DFT results

1. HfS [P63/mmc]: optPBE-vdW unit-cell volume (Z = 2) 69.06 Å³, volume per atom 17.26 Å³